Calculated properties

crystal & symmetry & method & result \\
\hline
monoclinic potassium lithium oxide (KLi$_3$O$_2$) & P2$_1$/c & r2SCAN & main component V$_{zz}$ of the EFG tensor at K -1.65 ×10²¹ V/m²; EFG asymmetry parameter η at the K site 0.43; magnitude of e²qQ/h at the K site 2.40 MHz; maximum potassium nuclear quadrupole resonance (NQR) frequency 1.24 MHz \\
trigonal barium cobalt aluminum fluoride (Ba$_2$Co$_2$AlF$_{11}$) & P3$_2$ & r2SCAN+U & main component V$_{zz}$ of the EFG tensor at Al 1.55 ×10²¹ V/m²; EFG asymmetry parameter η at the Al site 0.75; magnitude of e²qQ/h at the Al site 5.50 MHz; maximum aluminum nuclear quadrupole resonance (NQR) frequency 1.52 MHz \\